Calculated properties

We ran HSE06 on AlSbO₃ (R3̄, #148) and found that its computed minimum vertical gap between the valence and conduction bands is 4.94 eV and its computed band-gap energy (incl. SOC) is 4.12 eV.
When Ni12Sn3Sb (P4/mmm) is calculated with r2SCAN, the closest Ni–Ni contact distance is 2.60 Å, the nearest-neighbour Ni–Sb distance is 2.60 Å and the nearest-neighbour Ni–Sn distance is 2.60 Å.
We ran r2SCAN shifted to the HSE06 gap on Na₄In₃AsS₈ (R3̄m, #166) and found that its long-wavelength index of refraction is 2.57, its high-frequency relative permittivity is 6.62, its index of refraction at 589 nm is 2.80, its long-wavelength birefringence is 0.176, its birefringence at 589 nm is 0.264 and its direct absorption edge (α = 1 μm⁻¹) is 2.76 eV.
When Mn₂Al₉ (P2₁/c, #14) is calculated with r2SCAN, the volume is 15.4 Å³ per atom.
We ran r2SCAN + spin-orbit coupling on n-type carriers in ordered AlSb₀.₅P₀.₅ (P4̄m2, #115) (remark: The undoped crystal's own electrons and holes change the coefficient by 10 μV/K or more up to 10¹⁸ per cm³ at 900 K, and the second set's often at heavier doping and lower temperature too. Those values hang on the gap, and on giving electrons and holes the same relaxation time. r2SCAN usually makes a gap too narrow. HSE06 gives these bands a gap of 1.05 eV) and found that its (PF/τ)_max (300 K) is 4.2 ×10¹⁰ W/(m K² s), its (PF/τ)_max (600 K) is 12 ×10¹⁰ W/(m K² s) and its (PF/τ)_max (900 K) is 27 ×10¹⁰ W/(m K² s).
When RbK₂Gd(PO₄)₂ (P3̄m1, #164) is calculated with r2SCAN, the m(Gd) is 6.85 Bohr magnetons.
When C on O's site in baddeleyite-type NbON (P21/c) is calculated with r2SCAN with HSE06 band edges (remark: further charges may be stable), the luminescence band width at 300 K for capture of an electron by the defect with charge +3 is 0.55 eV.
We ran PBEsol on CaMgAg (I4mm, #107) and found that its electron-phonon resistivity at 300 K is 14.0 μΩ cm.
When CaIr₂SiGe (I4mm, #107) is calculated with PET-OMat-S (machine-learned potential) (remark: without LO-TO splitting), the highest phonon wavenumber at q = 0 (without LO–TO splitting) is 393 cm⁻¹.
When La₂AgSi₃ (P6̄m2, #187) is calculated with r2SCAN, the ΔHf is -0.65 eV/atom.
We ran r2SCAN+U on ScIrMo₃O₁₂ (R3̄, #148) and found that its ΔHf is -2.07 eV/atom.
We ran r2SCAN + spin-orbit coupling on BiGaAl₂S₆ (C2/c, #15) and found that its Eg (r2SCAN+SOC) is 1.92 eV.
We ran r2SCAN on SrAu₆Al (R3̄m, #166) and found that its nearest-neighbour Au–Al distance is 2.53 Å and its nearest-neighbour Sr–Au distance is 3.30 Å.
We ran r2SCAN on Sc2TeO6 (P321) and found that its highest polar LO phonon frequency is 795 cm⁻¹.
When ordered Zr₀.₇₅Ti₀.₂₅S₂ (R3̄m, #166) is calculated with HSE06, the computed minimum vertical gap between the valence and conduction bands is 1.32 eV and the computed band-gap energy (incl. SOC) is 1.29 eV.
We ran LDA on neutral boron at an interstitial site in Co₇Al (Fm3̄m, #225) (simulation box of 32 atoms) and found that its density of states within about 0.4 eV of the Fermi energy is 1.470 states/eV per atom, its degree of spin polarisation around EF is -38.08 % and its largest atomic spin magnetic moment is 1.375 Bohr magnetons.